First-principles data

* bixbyite In$_{2}$O$_{3}$ (Ia$\bar{3}$), Hf–W complex ($\mathrm{Hf_{In}}$–$\mathrm{W_{In}}$): DFT-HSE06 (remark: Hf_In–W_In(+4) may not be converged) binding energy of the complex (positive = bound) for Fermi level at the host's own trapped hole's level -0.93 eV, binding energy of the complex (positive = bound) for E$_{F}$ = E$_{v}$ + E$_{g}$/2 -0.93 eV
* α-Al$_{2}$O$_{3}$, C–N complex ($\mathrm{C_{Al}}$–$\mathrm{N_{O}}$): PBE0 (remark: the host may rearrange around C_Al(-2)) binding energy of the complex (positive = bound) for ($\mathrm{C_{Al}}$-$\mathrm{N_{O}}$)$^{3-}$ formed from $\mathrm{C_{Al}}^{2-}$ + $\mathrm{N_{O}}^{-}$ 0.92 eV
* monoclinic Ga$_{2}$O$_{3}$, C–S complex ($\mathrm{C_{O}}$–$\mathrm{S_{O}}$): DFT-r2SCAN (remark: the host may rearrange around C_O(+2)) binding energy of the complex (positive = bound) for ($\mathrm{C_{O}}$-$\mathrm{S_{O}}$)$^{2+}$ formed from $\mathrm{C_{O}}^{2+}$ + $\mathrm{S_{O}}^{0}$ 0.58 eV
* monoclinic ZrO$_{2}$ (P2$_{1}$/c), Sc–Ti complex ($\mathrm{Sc_{Zr}}$–$\mathrm{Ti_{Zr}}$): PBE0 binding energy of the complex (positive = bound) for ($\mathrm{Sc_{Zr}}$-$\mathrm{Ti_{Zr}}$)$^{0}$ formed from $\mathrm{Sc_{Zr}}^{0}$ + $\mathrm{Ti_{Zr}}^{0}$ 0.08 eV, binding energy of the complex (positive = bound) for ($\mathrm{Sc_{Zr}}$-$\mathrm{Ti_{Zr}}$)$^{-}$ formed from $\mathrm{Sc_{Zr}}^{-}$ + $\mathrm{Ti_{Zr}}^{0}$ 0.10 eV, binding energy of the complex (positive = bound) for ($\mathrm{Sc_{Zr}}$-$\mathrm{Ti_{Zr}}$)$^{2-}$ formed from $\mathrm{Sc_{Zr}}^{-}$ + $\mathrm{Ti_{Zr}}^{-}$ -0.16 eV